Pt5AgSi (space group P4/mmm) was studied in r2SCAN meta-GGA, where its isochoric heat capacity (50 K) equals 73.5 J/(mol K), its isochoric heat capacity (100 K) equals 125.3 J/(mol K), its isochoric heat capacity (200 K) equals 156.8 J/(mol K), its isochoric heat capacity (298 K) equals 165.9 J/(mol K), its isochoric heat capacity (600 K) equals 172.2 J/(mol K) and its isochoric heat capacity (1000 K) equals 173.6 J/(mol K).